Crystal & Symmetry & Functional & Remark & Result \\
\hline
rhombohedral Ta$_5$Ga$_2$C$_3$ & #166 & r²SCAN & - & conventional cell volume (hexagonal axes) 405.9 Å³; number of formula units Z 3; volume per atom 13.53 Å³ \\
rhombohedral MgZnPbMnO$_6$ & #146 & PBEsol+U & - & conventional cell volume (hexagonal axes) 327.6 Å³; number of atoms in the cell 30 \\
trigonal Zr$_4$In$_2$BC & #164 & r²SCAN & - & conventional cell volume (8 atoms) 152.7 Å³ \\
monoclinic Fe$_4$PtNi$_3$ & #12 & GGA-PBEsol & - & conventional cell volume (Z = 2) 183.5 Å³ \\
orthorhombic La$_3$Ru & #62 & r²SCAN & - & conventional cell volume (16 atoms) 498.4 Å³ \\
MnAl & Pm-3m & SevenNet-l3i5 (machine-learned potential) & - & conventional cell volume 25.61 Å³; number of formula units Z 1 \\
trigonal In$_2$GaAlAs$_4$ & #156 & GGA-PBE & - & conventional cell volume 212.7 Å³; number of formula units Z 1 \\
anhydrite (CaSO$_4$) & - & r2SCAN+rVV10 & - & conventional cell volume (Z = 4) 299.8 Å³ \\
ilmenite NaSbO$_3$ & #148 & r²SCAN & - & conventional cell volume (hexagonal axes) 388.8 Å³; number of formula units Z 6; volume per atom 12.96 Å³ \\
monoclinic V$_4$Se$_4$BrCl$_3$ & #8 & rVV10 & - & conventional cell volume (24 atoms) 536.6 Å³ \\
zinc-blende InSb & F-43m & MACE-MPA-0 (machine-learned potential) & - & conventional cell volume (8 atoms) 289.0 Å³; volume per atom 36.12 Å³ \\
K5SrCaP3 & I-4m2 & GGA-PBEsol & - & conventional cell volume 633.6 Å³; number of atoms in the cell 20; volume per atom 31.68 Å³ \\
cubic Sr$_3$Ga & #225 & LDA & - & conventional cell volume 541.5 Å³; number of atoms in the cell 16; volume per atom 33.85 Å³ \\
Zr2HgN & Cmcm & HISS & - & conventional cell volume 265.8 Å³; number of formula units Z 4; volume per atom 16.61 Å³ \\
δ-P$_3$N$_5$ & #15 & GGA-PBE & - & conventional cell volume (Z = 4) 251.8 Å³; volume per atom 7.870 Å³ \\
orthorhombic TaNbO$_4$ & #65 & GGA-PBE & - & conventional cell volume 144.0 Å³; number of formula units Z 2 \\
monoclinic Fe$_2$S$_3$N & #6 & GGA-PBEsol & - & conventional cell volume (6 atoms) 69.39 Å³ \\
hexagonal YbZnSn & #186 & PET-OMat-S (machine-learned potential) & doubtful: it relaxed to a cell whose proportions differ from the given one's by over 8% & conventional cell volume 132.5 Å³; number of atoms in the cell 6; volume per atom 22.09 Å³ \\
orthorhombic TiSiTaC$_3$ & #44 & PET-OMAD-S (machine-learned potential) & - & conventional cell volume 149.2 Å³; number of formula units Z 2 \\
HfGeTe4 & Cmc21 & vdW-DF3-opt2 & - & conventional cell volume 698.2 Å³; number of atoms in the cell 24 \\
cubic K$_2$AuPCl$_6$ & #225 & GGA-PBE & - & conventional cell volume (Z = 4) 1082 Å³ \\
monoclinic CoVSe$_3$ & #11 & GGA-PBEsol & - & conventional cell volume (Z = 2) 166.6 Å³ \\
trigonal Te & #152 & r2SCANh & - & conventional cell volume (3 atoms) 112.2 Å³; volume per atom 37.39 Å³ \\
cubic AuPb$_3$ & #221 & r²SCAN & - & conventional cell volume (4 atoms) 108.8 Å³; volume per atom 27.21 Å³ \\
CaHgZn2S4 & I-42m & r²SCAN & - & conventional cell volume 376.5 Å³; number of atoms in the cell 16; volume per atom 23.53 Å³ \\
Pt2Ge3 & P-3m1 & BLYP & - & conventional cell volume 99.77 Å³; number of atoms in the cell 5; volume per atom 19.95 Å³ \\
BeAlNi2 & Fm-3m & PET-OMAD-S (machine-learned potential) & - & conventional cell volume (16 atoms) 165.4 Å³ \\
hexagonal Zr$_2$V$_3$Al & #194 & r²SCAN & - & conventional cell volume 210.4 Å³; number of atoms in the cell 12 \\
InCr4NiSe8 & F-43m & GGA-PBEsol & doubtful & conventional cell volume 1131 Å³; number of formula units Z 4; volume per atom 20.19 Å³ \\
tetragonal Cd$_2$Zn$_3$S$_4$Se & #119 & r2SCAN+D4 & - & conventional cell volume 441.6 Å³; number of formula units Z 2; volume per atom 22.08 Å³ \\
rhombohedral MgPbSSe & #160 & GGA-PBE & - & conventional cell volume (hexagonal axes, Z = 3) 285.8 Å³; volume per atom 23.82 Å³ \\
Al3GaN4 & Pm-3m & MACE-MPA-0 (machine-learned potential) & - & conventional cell volume 69.88 Å³; number of formula units Z 1 \\